According to r2SCAN+U, KBaCrO4 (space group Pnma) has a ΔE_hull of 0.0 meV atom⁻¹ and a ρ of 4.15 g/cm³.
According to DFT-HSE06, LT-ZrMo₂O₈ has a computed E_g^dir of 4.78 eV and a computed band gap with SOC of 4.63 eV.
At the r2SCAN+rVV10 level, the (011) surface of BaIn2Te4 (space group Cccm) shows a surface energy σ of 0.31 J/m².
According to DFT-r2SCAN, AmB₄O₇ (space group Pmn2₁) has a splitting between the top valence band and the next same-spin band of 0.00 eV.
At the r2SCAN+rVV10 level, C₁₇H₁₃CoN₂Se₂ (space group P-1) shows a carbon 2p occupation number per atom of 2.7, a mean energy of the filled carbon 2p states measured from the valence band edge of -5.76 eV, a selenium 4p occupation number per atom of 4.1 and a mean energy of the filled selenium 4p states measured from the valence band edge of -2.93 eV.
According to DFT-HSE06, CaAgSeI (space group R-3m) has a computed VBM–CBM gap of 2.50 eV.
At the r2SCAN+SOC level, TiNbAl₄ (space group Amm2) shows a formation energy per atom of -0.45 eV/atom.
According to MACE-MPA-0+D3(BJ) (machine-learned potential), the ZrPbO₄(110) surface (space group I4₁md) (film thickness 7.4 Å) has a surface energy σ of 1.07 J/m².
At the r2SCAN + SOC level, electrons in Y6WO12 (space group R-3) (remark: The electrons are so heavy that they may hop rather than move in bands, which the calculation assumes) shows an absolute Seebeck coefficient S(T = 300 K) at doping level N = 1e+18 cm⁻³ of -747 μV K⁻¹, an absolute Seebeck coefficient S(T = 300 K) at doping level N = 1e+19 cm⁻³ of -548 μV K⁻¹, an absolute Seebeck coefficient S(T = 300 K) at doping level N = 1e+20 cm⁻³ of -349 μV K⁻¹ and an absolute Seebeck coefficient S(T = 300 K) at doping level N = 1e+21 cm⁻³ of -142 μV K⁻¹.
According to r2SCAN+rVV10, a monoclinic BiSe₂(100)/cubic Ca₃BiN(110) junction has an ideal work of separation of 1.21 J/m² and a d_min (film–substrate) of 2.19 Å.
At the HSE06 + SOC level, valence-band holes in Ag₂HgGeTe₃S (space group Cm) shows an absolute Seebeck coefficient S(T = 600 K) at doping level N = 1e+18 cm⁻³ of 512 μV K⁻¹, an absolute Seebeck coefficient S(T = 600 K) at doping level N = 1e+19 cm⁻³ of 326 μV K⁻¹, an absolute Seebeck coefficient S(T = 600 K) at doping level N = 1e+20 cm⁻³ of 181 μV K⁻¹ and an absolute Seebeck coefficient S(T = 600 K) at doping level N = 1e+21 cm⁻³ of 86 μV K⁻¹.
According to optB86b-vdW, InSbSe4 (space group P2/m) has a formation energy per atom of -0.23 eV/atom.
According to DFT-r2SCAN, Na₂SnO₃ (space group C2/c) (temp. 300 K) has a κ_lat (a axis) of 6.5 W/(m K), a κ_L along b of 6.9 W/(m K) and a lattice part of the thermal conductivity along c of 3.8 W/(m K).
According to DFT-r2SCAN, the neutral Nb vacancy in NbAuAl (space group P-6m2) (supercell of 36 atoms) has a DOS near E_F (about ±0.4 eV) of 0.532 states/eV per atom.
According to DFT-HSE06, Na on the Cd site next to a H interstitial in zinc blende CdTe has a net magnetic moment of the defect with charge 0 of 0 μ_B.
According to PBEsol+DMFT, MnAu₃ (space group I4/mmm) (remark: not the ground state) has a largest long-lived d-shell local moment in the paramagnetic state of 3.917 μ_B and a maximum instantaneous local moment of a d shell of 3.993 μ_B.